Simulation summary

Crystal & Symmetry & Case & Theory & Result \\
\hline
Rb₃Sr₂PaTe₆ & C2/m & - & HSE06 & calculated least direct gap 2.37 eV; calculated band gap with spin-orbit coupling 2.06 eV; calculated least direct gap with spin-orbit coupling 2.13 eV \\
CoSn4 & Fdd2 & - & r2SCAN & states at Fermi level with spin-orbit coupling 0.49 per eV per atom \\
Ba2Mg4CoPt & Amm2 & 1 + 1 superlattice & MACE-MPA-0 (machine-learned potential) & elastic Debye temperature 236.3 K \\
Ti3TaGa2C2 & P3m1 & (11-20) surface, 7.6 Å film & HSE06 & calculated band gap 0.00 eV \\
RbKYb₂P₂ & P4mm & - & r²SCAN+rVV10 & electron mass (in the ab plane) 0.99 m_e; electron mass (along c) 0.49 m_e \\
Y₂CuAgSe₄ & Cm & - & MACE-MPA-0 (machine-learned potential) & volume 25.3 Å³ per atom \\
scheelite-type HfSiO4 & I41/a & - & r2SCAN & mean phonon frequency (Hf) 166 cm-1; mean phonon frequency (Si) 560 cm-1; mean phonon frequency (O) 533 cm-1 \\
Ta₂W₃Ge₂Si₈(110) slab & I4/mmm & - & r²SCAN+rVV10 & work function 4.32 eV \\
TiPt2Cu & I4/mmm & - & r2SCAN & bulk modulus 227 GPa \\
Ta4Ru5Zn & P4/mmm & - & r2SCAN & shear modulus 72.5 GPa; Young's modulus 198 GPa; Poisson ratio 0.37; density 14 g/cm³; hydrostatic bulk modulus 245 GPa; universal anisotropy index 1.3 \\
Mn₂RuTe₆ & P3̄1m & - & r²SCAN+rVV10 & quadrupole coupling size (Ru) 7.56 MHz; highest NQR line (Ru) 2.27 MHz; field gradient Vzz (Te) -8.96 ×10²¹ V/m²; field gradient's asymmetry (Te) 0.38 \\
MgHfAu₂ & Fm3̄m & - & r²SCAN+rVV10 & formation energy -0.58 eV per atom \\
Ti₂NiPt & P4/mmm & - & r2SCAN & Neel temperature 143 K; mean field temperature 290 K; Curie Weiss temperature 233 K; magnon bandwidth 584 meV \\
rock-salt InAs & Fm3̄m & uniaxial [110] strain of -4.5%, laterally clamped & r2SCAN & mean distance to the nearest neighbour 2.778 Å; shortest distance from As to its first shell of neighbours 2.778 Å; longest distance from As to its first shell of neighbours 2.842 Å \\
CaZn₁₁Si & C2/m & - & r2SCAN & mean Bader basin volume (Ca) 13.7 Å³; mean Bader basin volume (Zn) 15.3 Å³; mean Bader basin volume (Si) 18.4 Å³ \\
BiO₂ & C2/c & - & r2SCAN & electron Frohlich coupling 1.84; electron polaron binding 94 meV; electron polaron mass 1.1 m_e; hole Frohlich coupling 3.43; hole polaron binding 180 meV; hole polaron mass 6.4 m_e \\
Ba₂Ni₂Cu & Immm & - & r2SCAN & permittivity at 633 nm (ε1) 0.77; permittivity at 633 nm (ε2) 17 \\
RhIr₄ & I4/m & - & r2SCAN & bulk modulus 361 GPa \\
Sr₂MnPt₃Ga₄ & P4̄m2 & - & r2SCAN & largest spin moment within a sphere 3.87 μB \\
Ba3In2Si3 & Cmcm & - & r2SCAN & reflectance (450 nm) 52 %; reflectance (550 nm) 50 %; reflectance (633 nm) 48 %; reflectance (650 nm) 48 % \\
Ca₃Pt₄Sn₄ & I4̄3m & - & r2SCAN & field gradient Vzz (Ca) -4.57 ×10²¹ V/m²; field gradient's asymmetry (Ca) 0.00; quadrupole coupling size (Ca) 4.51 MHz; highest NQR line (Ca) 0.966 MHz; field gradient Vzz (Sn) -20.6 ×10²¹ V/m²; field gradient's asymmetry (Sn) 0.00 \\
CaCoB14 & Imma & - & r2SCAN & mean Bader basin volume (Ca) 11.4 Å³; mean Bader basin volume (Co) 8.8 Å³; mean Bader basin volume (B) 7.6 Å³ \\
Fe₂NiAuN & P4/mmm & - & r2SCAN & volume 11.7 Å³ per atom \\
Cs₃Ca₂MgCl₉ & P3̄m1 & - & r²SCAN+rVV10 & rms displacement at 298 K (Cs, c) 0.154 Å; rms displacement at 298 K (Cs, perpendicular to c) 0.153 Å; rms displacement at 298 K (Ca, c) 0.100 Å; rms displacement at 298 K (Ca, perpendicular to c) 0.101 Å; rms displacement at 298 K (Mg, c) 0.107 Å; rms displacement at 298 K (Mg, perpendicular to c) 0.106 Å \\